* orthorhombic germanium(II) fluoride (GeF2) (space group Pnma, No. 62), positive charge carriers (holes): HSE06 with spin–orbit coupling thermopower at 900 K for a doping level of 1e+18 cm⁻³ 836 μV/K, thermopower at 900 K for a doping level of 1e+19 cm⁻³ 638 μV/K, thermopower at 900 K for a doping level of 1e+20 cm⁻³ 440 μV/K, thermopower at 900 K for a doping level of 1e+21 cm⁻³ 249 μV/K
* tetragonal Bi2 Cl1 O4 Y1 (space group P4/mmm, No. 123), n-type carriers: r2SCAN with spin–orbit coupling thermopower at 900 K for a doping level of 1e+18 cm⁻³ -497 μV/K, thermopower at 900 K for a doping level of 1e+19 cm⁻³ -302 μV/K, thermopower at 900 K for a doping level of 1e+20 cm⁻³ -129 μV/K
* cubic ordered GaAs0.25P0.75 (space group P-43m, No. 215), positive charge carriers (holes): r2SCAN with spin–orbit coupling thermopower at 900 K for a doping level of 1e+18 cm⁻³ 665 μV/K, thermopower at 900 K for a doping level of 1e+19 cm⁻³ 468 μV/K, thermopower at 900 K for a doping level of 1e+20 cm⁻³ 276 μV/K, thermopower at 900 K for a doping level of 1e+21 cm⁻³ 114 μV/K
* Hf3SiO8 (space group P-43m), holes: r2SCAN with spin–orbit coupling (remark: The holes are so heavy that they may hop rather than move in bands, which the calculation assumes) thermopower at 900 K for a doping level of 1e+18 cm⁻³ 914 μV/K, thermopower at 900 K for a doping level of 1e+19 cm⁻³ 716 μV/K, thermopower at 900 K for a doping level of 1e+20 cm⁻³ 518 μV/K, thermopower at 900 K for a doping level of 1e+21 cm⁻³ 318 μV/K
* orthorhombic tin(II) sulfide (SnS) (space group Cmc2_1, No. 36), n-type carriers: HSE06 with spin–orbit coupling thermopower at 900 K for a doping level of 1e+18 cm⁻³ -596 μV/K, thermopower at 900 K for a doping level of 1e+19 cm⁻³ -401 μV/K, thermopower at 900 K for a doping level of 1e+20 cm⁻³ -228 μV/K, thermopower at 900 K for a doping level of 1e+21 cm⁻³ -110 μV/K
* monoclinic Pb1 S3 (space group P2_1/m, No. 11), n-type carriers: HSE06 with spin–orbit coupling thermopower at 900 K for a doping level of 1e+18 cm⁻³ -201 μV/K, thermopower at 900 K for a doping level of 1e+19 cm⁻³ -356 μV/K, thermopower at 900 K for a doping level of 1e+20 cm⁻³ -188 μV/K, thermopower at 900 K for a doping level of 1e+21 cm⁻³ -73 μV/K
* trigonal Mg1 O6 Pd1 Te1 (space group P-31c, No. 163), positive charge carriers (holes): HSE06 with spin–orbit coupling thermopower at 900 K for a doping level of 1e+18 cm⁻³ 852 μV/K, thermopower at 900 K for a doping level of 1e+19 cm⁻³ 653 μV/K, thermopower at 900 K for a doping level of 1e+20 cm⁻³ 455 μV/K, thermopower at 900 K for a doping level of 1e+21 cm⁻³ 255 μV/K
* triclinic barium zinc diphosphate (BaZnP2O7) (space group P-1, No. 2), n-type carriers: HSE06 with spin–orbit coupling thermopower at 900 K for a doping level of 1e+18 cm⁻³ -555 μV/K, thermopower at 900 K for a doping level of 1e+19 cm⁻³ -358 μV/K, thermopower at 900 K for a doping level of 1e+20 cm⁻³ -174 μV/K
* tetragonal Cs3 H5 Zn1 (space group I4/mcm, No. 140), n-type carriers: HSE06 with spin–orbit coupling thermopower at 900 K for a doping level of 1e+18 cm⁻³ -706 μV/K, thermopower at 900 K for a doping level of 1e+19 cm⁻³ -508 μV/K, thermopower at 900 K for a doping level of 1e+20 cm⁻³ -312 μV/K, thermopower at 900 K for a doping level of 1e+21 cm⁻³ -133 μV/K
* monoclinic Cl6 Pb2 Pd1 (space group P2_1/c, No. 14), n-type carriers: r2SCAN with spin–orbit coupling (remark: The undoped crystal's own electrons and holes change the coefficient by 10 μV/K or more up to 10¹⁸ per cm³ at 900 K, and the second set's often at heavier doping and lower temperature too. Those values hang on the gap, and on giving electrons and holes the same relaxation time. r2SCAN usually makes a gap too narrow. HSE06 gives these bands a gap of 2.83 eV; The electrons are so heavy that they may hop rather than move in bands, which the calculation assumes) thermopower at 900 K for a doping level of 1e+18 cm⁻³ -748 μV/K, thermopower at 900 K for a doping level of 1e+19 cm⁻³ -579 μV/K, thermopower at 900 K for a doping level of 1e+20 cm⁻³ -380 μV/K, thermopower at 900 K for a doping level of 1e+21 cm⁻³ -174 μV/K
* rhombohedral Li1 Se2 Y1 (space group R-3m, No. 166), n-type carriers: HSE06 with spin–orbit coupling thermopower at 900 K for a doping level of 1e+18 cm⁻³ -653 μV/K, thermopower at 900 K for a doping level of 1e+19 cm⁻³ -455 μV/K, thermopower at 900 K for a doping level of 1e+20 cm⁻³ -261 μV/K, thermopower at 900 K for a doping level of 1e+21 cm⁻³ -100 μV/K
* talc (Mg3Si4O10(OH)2) (space group P-1, No. 2), positive charge carriers (holes): r2SCAN with spin–orbit coupling (remark: The holes are so heavy that they may hop rather than move in bands, which the calculation assumes) thermopower at 900 K for a doping level of 1e+18 cm⁻³ 871 μV/K, thermopower at 900 K for a doping level of 1e+19 cm⁻³ 672 μV/K, thermopower at 900 K for a doping level of 1e+20 cm⁻³ 474 μV/K, thermopower at 900 K for a doping level of 1e+21 cm⁻³ 276 μV/K
* orthorhombic Cu1 Ga1 S1 Se1 (space group I2_12_12_1, No. 24), positive charge carriers (holes): r2SCAN with spin–orbit coupling (remark: The undoped crystal's own electrons and holes change the coefficient by 10 μV/K or more up to 10¹⁸ per cm³ at 900 K, and the second set's often at heavier doping and lower temperature too. Those values hang on the gap, and on giving electrons and holes the same relaxation time. r2SCAN usually makes a gap too narrow. HSE06 gives these bands a gap of 1.72 eV) thermopower at 900 K for a doping level of 1e+18 cm⁻³ 577 μV/K, thermopower at 900 K for a doping level of 1e+19 cm⁻³ 544 μV/K, thermopower at 900 K for a doping level of 1e+20 cm⁻³ 351 μV/K, thermopower at 900 K for a doping level of 1e+21 cm⁻³ 176 μV/K
* triclinic Cd(H2PO3)2·H2O (space group P-1, No. 2), positive charge carriers (holes): HSE06 with spin–orbit coupling thermopower at 900 K for a doping level of 1e+18 cm⁻³ 822 μV/K, thermopower at 900 K for a doping level of 1e+19 cm⁻³ 623 μV/K, thermopower at 900 K for a doping level of 1e+20 cm⁻³ 425 μV/K, thermopower at 900 K for a doping level of 1e+21 cm⁻³ 229 μV/K
* orthorhombic Be1 Cs1 F3 (space group Pnma, No. 62), positive charge carriers (holes): r2SCAN with spin–orbit coupling (remark: The holes are so heavy that they may hop rather than move in bands, which the calculation assumes) thermopower at 900 K for a doping level of 1e+18 cm⁻³ 888 μV/K, thermopower at 900 K for a doping level of 1e+19 cm⁻³ 690 μV/K, thermopower at 900 K for a doping level of 1e+20 cm⁻³ 492 μV/K, thermopower at 900 K for a doping level of 1e+21 cm⁻³ 294 μV/K
* CuAsO3 (space group R-3), electrons: r2SCAN with spin–orbit coupling (remark: The undoped crystal's own electrons and holes change the coefficient by 10 μV/K or more up to 10²⁰ per cm³ at 300 K, up to 10²⁰ at 600 K and up to 10²⁰ at 900 K, and the second set's often at heavier doping and lower temperature too. Those values hang on the overlap, and on giving electrons and holes the same relaxation time. r2SCAN can close a real gap. HSE06 gives these bands a gap of 0.80 eV) thermopower at 900 K for a doping level of 1e+18 cm⁻³ -66 μV/K, thermopower at 900 K for a doping level of 1e+19 cm⁻³ -66 μV/K, thermopower at 900 K for a doping level of 1e+20 cm⁻³ -64 μV/K